Formula	Symmetry	Method	Magnetic moment per atom [μB/atom]
BaSrPd4	F-43m	r²SCAN	0.00
RbGaO<sub>2</sub>	C2/c, monoclinic	r²SCAN	0.00
CaPtRh<sub>2</sub>O<sub>6</sub>	C2/m, monoclinic	r²SCAN	0.00
AlHSe	P3m1, trigonal	LDA	0.00
6H-Ba<sub>3</sub>SrTa<sub>2</sub>O<sub>9</sub>	-	PBE0	0.00
Ba2Bi4GeS10	P42/mbc	r²SCAN+rVV10	0.00
YGaBr	P-3m1, trigonal	r²SCAN+rVV10	0.00
Tl<sub>2</sub>TeCl<sub>4</sub>	I4/mmm, tetragonal	r²SCAN	0.00
Ba(OH)<sub>2</sub>	C2, monoclinic	r²SCAN+rVV10	0.00
NiFeO(AsO<sub>4</sub>)	Imma, orthorhombic	r²SCAN+U	0.38
CsZnPS<sub>4</sub>	I222, orthorhombic	r²SCAN+rVV10	0.00
MgGeN2	I-42d	r²SCANh	0.00
Zr2SiSb3	P4/nmm	r²SCAN+rVV10	0.00
Sr<sub>3</sub>Yb<sub>2</sub>F<sub>10</sub>	I4/mmm, tetragonal	r²SCAN	0.00
LiZnInP<sub>2</sub>	P-4m2, tetragonal	r²SCAN	0.00
HgIn2S4	I-4	r²SCAN	0.00
CaCo<sub>2</sub>O<sub>4</sub>	P2/m, monoclinic	r²SCAN	0.00
KMnCrF<sub>6</sub>	F-43m, cubic	GGA-PBE	0.89
YbMg<sub>2</sub>	P6<sub>3</sub>/mmc, hexagonal	r²SCAN	0.00
TlBa<sub>2</sub>TeO<sub>6</sub>	R-3, rhombohedral	r²SCAN	0.00
LiCrP2S6	P2/c	GGA-PBE	0.00
Cs<sub>2</sub>AuSn<sub>2</sub>	Cmcm, orthorhombic	r²SCAN	0.00
RbTlO<sub>2</sub>	R-3m, rhombohedral	r²SCAN+rVV10	0.00
PbPdCl6	R-3m	r²SCAN+rVV10	0.00